First-principles data

Formula & Symmetry & Case & Theory & Remark & Result \\
\hline
rock salt zirconium carbide & - & - & DFT (r2SCAN) & - & density of states N(E) averaged over approximately EF ± 0.2 eV 0.132 states/eV per atom \\
WTaC2 & Imm2 & on the lattice of WMoC2 & DFT (r2SCAN) & - & density of states N(E) averaged over approximately EF ± 0.2 eV 0.527 states/eV per atom; average electron speed at the Fermi level 3.601 10⁵ m/s; ħω_p (directional average) 4.692 eV; ρ × λ (directional average) 9.720 10⁻¹⁶ Ω m² \\
gallium (010) surface & Cmce, No. 64 & 15.5 Å thick & MS2 & doubtful & density of states N(E) averaged over approximately EF ± 0.2 eV 0.490 states/eV per atom \\
CsCl-type MgLa & - & -2% strain applied along the [001] axis & DFT-PBE & - & density of states N(E) averaged over approximately EF ± 0.2 eV 0.983 states/eV per atom; average electron speed at the Fermi level 3.702 10⁵ m/s; E_strained − E_unstrained 1.163 meV atom⁻¹; uniaxial normal stress (compression negative) -0.654 GPa \\